With GGA-PBEsol, we obtain for the (010) surface of La5CoAu2 (Pbam) (12.4 Å film) a work function of 2.7 eV.

Calculations on Bi2 Mn1 Te4 (R-3m, rhombohedral) with r2SCAN+rVV10 yield a nearest neighbours (Mn–Te) of 2.93 Å and a nearest neighbours (Bi–Te) of 3.03 Å.

With r²SCAN, we obtain for W8Cr (R-3) a net magnetic moment of 0.0 μB/atom.

With the relaxation of a second structure type (r2SCAN), we obtain for wurtzite CuI a computed change of the functional's gap to the rock-salt form of -1.72 eV and a change of volume to the rock-salt form of -14.7 %.

Calculations on Ni1 Rh1 Ta2 (P2/m, monoclinic) (superlattice, 4/4 stacking) with r²SCAN yield a density of states within about 0.4 eV of the Fermi level of 0.893 states/eV per atom.

With r2SCAN+rVV10 with HSE06 band edges, we obtain for rhombohedral rubidium iodate (11-20) on top of orthorhombic bismuth sulfide (100) a valence offset (film less substrate) of -0.692 eV.

Calculations on Cu1 Pd1 Se2 (Pmna, orthorhombic) with HSE yield a computed band gap of 0.0 eV.

With r²SCAN, we obtain for Hf1 Pt1 Si1 (Imm2, orthorhombic) a lowest optical phonon at the zone centre (negative if imaginary) of 86.67 cm⁻¹.

Calculations on 3R-WS2 (R3m) with HSE06 + spin-orbit coupling yield a undoped conductivity over relaxation time (a, 900 K) of 0.0011 ×10¹⁸ per Ω m s and a undoped conductivity over relaxation time (c, 900 K) of 0.00080 ×10¹⁸ per Ω m s.

With r²SCAN, we obtain for Al1 Mn1 Pt2 (Cmmm, orthorhombic) (remark: not the ground state) a formation energy of -0.9 eV/atom.

With r²SCAN, we obtain for the Pb 4f core level of rock-salt PbTe (Fm-3m) (reference: lead, in space group 225) a binding energy from the valence band top of 137.07 eV, a binding energy shift of 0.17 eV, an initial state part of the shift of -0.35 eV and a screening part of the shift of 0.52 eV.

Calculations on Cu1 Hf1 O6 Y2 (Ibca, orthorhombic) with r²SCAN yield a computed band gap of 1.8 eV.

Calculations on Pt2 Zn3 (Fdd2, orthorhombic) with r²SCAN yield a computed band gap of 0.0 eV.

Calculations on β-RbSiH3 with PBEsol+D3(BJ) yield a mean electron effective mass of 0.72 m_e.

Calculations on Bi1 Pd4 (Imma, orthorhombic) with r²SCAN yield an absorption of a small sphere in water (400 to 700 nm) of 15 μm²/μm³ and an absorption of a small sphere in water (700 to 1350 nm) of 4.0 μm²/μm³.

With r2SCAN with HSE06 band edges, we obtain for a substitutional Pr impurity at the Na site (Pr(Na)) in Na2 O5 Te2 (C2/c, monoclinic) (8f (0.17, 0.01, 0.71)) (remark: further charges may be stable; 4f levels left out) a transition level above valence band (+2/0) of 2.56 eV and a transition level below conduction band (+2/0) of 1.53 eV.

Calculations on Ag1 Au1 Ca1 Sc1 (F-43m, cubic) with r²SCAN yield a mean Bader basin volume (Ca) of 12.8 Å³, a mean Bader basin volume (Sc) of 12.9 Å³, a mean Bader basin volume (Ag) of 27.6 Å³ and a mean Bader basin volume (Au) of 32.4 Å³.

Calculations on Cu1 Mn1 O4 V1 (Cmcm, orthorhombic) with r2SCAN+U yield a nearest neighbours (V–O) of 1.71 Å, a nearest neighbours (Cu–O) of 1.90 Å and a nearest neighbours (Mn–O) of 2.16 Å.

Calculations on KSn2Se4 (Cm) with r2SCAN+rVV10 yield an electrons per atom (filled shells, K 3p) of 6.0, a band centre from the valence band top (filled shells, K 3p) of -13.19 eV, an electrons per atom (filled shells, Sn 5s) of 1.4, a band centre from the valence band top (filled shells, Sn 5s) of -7.12 eV, an electrons per atom (filled shells, Sn 5p) of 2.0 and an electrons per atom (filled shells, Se 4p) of 4.6.

Calculations on B1 Hf2 Sb1 (P63/mmc, hexagonal) with r²SCAN yield a field gradient's asymmetry (Sb) of 0.00, a quadrupole coupling size (Sb) of 301 MHz and a highest NQR line (Sb) of 90.4 MHz.

With r²SCAN, we obtain for CsCl-type VRu an absorption of a small sphere in water (400 to 700 nm) of 7.0 μm²/μm³ and an absorption of a small sphere in water (700 to 1350 nm) of 4.3 μm²/μm³.

With r²SCAN, we obtain for As3 Cu2 O1 U2 (P4/nmm, tetragonal) a quadrupole coupling size (O) of 0.374 MHz and a highest NQR line (O) of 0.112 MHz.

With r2SCAN+rVV10, we obtain for Cs2VTe3 (Cmcm) a distance to the next valence band of its spin of 0.00 eV.

With GGA-PBEsol, we obtain for a (11-20) slab of Lu1 S2 Tl1 (R-3m, rhombohedral) (5.8 Å thin film) a surface electron affinity of 3.4 eV.

With r2SCAN+rVV10, we obtain for indium monoselenide (0001) (P63/mmc) with a tetragonal silver tetrafluoroaurate (112) overlayer a work of separation of 0.32 J/m², a shortest distance across of 2.81 Å and an interface dipole of 0.69 eV.

With r²SCAN, we obtain for B1 Li3 O8 P2 (C2/c, monoclinic) a computed least direct gap of 6.87 eV.

Calculations on As2 Cd1 (Pna21, orthorhombic) (temperature: 300, bands: hse06, carriers: holes, doping: 19) with AMSET without the carriers' screening of phonons (r2SCAN's bands fitted to HSE06's, with spin-orbit coupling) yield a Seebeck coefficient with 10¹⁹ holes per cm³ at 300 K by AMSET of 391 μV/K, a peak power factor with holes at 300 K by AMSET of 26.5 μW/(cm K²), a peak power factor with holes at 300 K by AMSET along the best axis of 32.0 μW/(cm K²), a ratio of the best axis's peak power factor with holes at 300 K by AMSET to the worst axis's at that doping of 1.5 and a peak figure of merit with holes at 300 K for an assumed lattice of 0.59.

With HSE, we obtain for a substitutional F impurity at the O site (F(O)) in K3 O3 S1 V1 (P21/m, monoclinic) (crystallographic site 2e, x/a = 0.69, y/b = 0.25, z/c = 0.52) a transition level above valence band (+1/0) of 1.90 eV and a transition level below conduction band (+1/0) of 2.44 eV.

With rSCAN, we obtain for Al2 B1 P1 Sb2 (Imm2, orthorhombic) (remark: doubtful: it includes the strain energy of another functional's geometry) a formation energy of 0.0 eV/atom.

With r²SCAN, we obtain for Cu4 Sn4 Y3 (Immm, orthorhombic) a formation energy of -0.6 eV/atom.

Calculations on rutile CrO2 (P42/mnm) (j: 0.25, double counting: following, bands: r2scan, kelvin: 600) with r2SCAN+DMFT at 600 K with J = 0.25 eV yield a resistivity's change with a tenth of the assumed scattering rate of 17 %, a paramagnet's power factor at 600 K by DMFT of 0.3 μW/(cm K²) and a paramagnet's electronic thermal conductivity at 600 K by DMFT of 4.3 W/(m K).

With r2SCAN+U, we obtain for Cr1 O6 Rh1 Sb1 (P42nm, tetragonal) an electrons per atom (filled shells, Cr 3d) of 4.0, a band centre from the valence band top (filled shells, Cr 3d) of -2.90 eV, an electrons per atom (filled shells, Rh 4d) of 7.0, a band centre from the valence band top (filled shells, Rh 4d) of -3.32 eV, an electrons per atom (filled shells, Sb 5s) of 0.7 and a band centre from the valence band top (filled shells, Sb 5s) of -9.22 eV.